At the r²SCAN+rVV10 level, MgBa2S3 (Pnma, no. 62) shows a vibrational contribution to the free energy at 50 K of 32 meV atom⁻¹, a vibrational contribution to the free energy at 100 K of 28 meV atom⁻¹, a vibrational contribution to the free energy at 200 K of 9 meV atom⁻¹, a vibrational contribution to the free energy at 298 K of -21 meV atom⁻¹, a vibrational contribution to the free energy at 600 K of -155 meV atom⁻¹ and a vibrational contribution to the free energy at 1000 K of -392 meV atom⁻¹.
According to r²SCAN, monoclinic lanthanum disulfide has a vibrational contribution to the free energy at 50 K of 34 meV atom⁻¹, a vibrational contribution to the free energy at 100 K of 31 meV atom⁻¹, a vibrational contribution to the free energy at 200 K of 13 meV atom⁻¹, a vibrational contribution to the free energy at 298 K of -15 meV atom⁻¹, a vibrational contribution to the free energy at 600 K of -143 meV atom⁻¹ and a vibrational contribution to the free energy at 1000 K of -372 meV atom⁻¹.
According to r²SCAN, MnZnSeS (R3m, no. 160) has a vibrational contribution to the free energy at 50 K of 32 meV atom⁻¹, a vibrational contribution to the free energy at 100 K of 28 meV atom⁻¹, a vibrational contribution to the free energy at 200 K of 9 meV atom⁻¹, a vibrational contribution to the free energy at 298 K of -21 meV atom⁻¹, a vibrational contribution to the free energy at 600 K of -156 meV atom⁻¹ and a vibrational contribution to the free energy at 1000 K of -393 meV atom⁻¹.
At the r²SCAN+U+rVV10 level, TiAl2Br8 (C2/c, no. 15) shows a vibrational contribution to the free energy at 50 K of 27 meV atom⁻¹, a vibrational contribution to the free energy at 100 K of 20 meV atom⁻¹, a vibrational contribution to the free energy at 200 K of -6 meV atom⁻¹, a vibrational contribution to the free energy at 298 K of -44 meV atom⁻¹, a vibrational contribution to the free energy at 600 K of -201 meV atom⁻¹ and a vibrational contribution to the free energy at 1000 K of -469 meV atom⁻¹.
At the r²SCAN+rVV10 level, CuK5Sb2 (R-3m, no. 166) shows a vibrational contribution to the free energy at 50 K of 16 meV atom⁻¹, a vibrational contribution to the free energy at 100 K of 8 meV atom⁻¹, a vibrational contribution to the free energy at 200 K of -24 meV atom⁻¹, a vibrational contribution to the free energy at 298 K of -68 meV atom⁻¹, a vibrational contribution to the free energy at 600 K of -247 meV atom⁻¹ and a vibrational contribution to the free energy at 1000 K of -545 meV atom⁻¹.
According to r²SCAN+rVV10, InSe3 (P1, no. 1) has a vibrational contribution to the free energy at 50 K of 23 meV atom⁻¹, a vibrational contribution to the free energy at 100 K of 15 meV atom⁻¹, a vibrational contribution to the free energy at 200 K of -12 meV atom⁻¹, a vibrational contribution to the free energy at 298 K of -51 meV atom⁻¹, a vibrational contribution to the free energy at 600 K of -213 meV atom⁻¹ and a vibrational contribution to the free energy at 1000 K of -488 meV atom⁻¹.
At the r²SCAN+rVV10 level, ordered Cs0.2K0.8I (Immm, no. 71) shows a vibrational contribution to the free energy at 50 K of 11 meV atom⁻¹, a vibrational contribution to the free energy at 100 K of -1 meV atom⁻¹, a vibrational contribution to the free energy at 200 K of -39 meV atom⁻¹, a vibrational contribution to the free energy at 298 K of -90 meV atom⁻¹, a vibrational contribution to the free energy at 600 K of -290 meV atom⁻¹ and a vibrational contribution to the free energy at 1000 K of -615 meV atom⁻¹.
At the r²SCAN+rVV10 level, Tl3SbS3 (R3m, no. 160) shows a vibrational contribution to the free energy at 50 K of 19 meV atom⁻¹, a vibrational contribution to the free energy at 100 K of 9 meV atom⁻¹, a vibrational contribution to the free energy at 200 K of -24 meV atom⁻¹, a vibrational contribution to the free energy at 298 K of -69 meV atom⁻¹, a vibrational contribution to the free energy at 600 K of -250 meV atom⁻¹ and a vibrational contribution to the free energy at 1000 K of -549 meV atom⁻¹.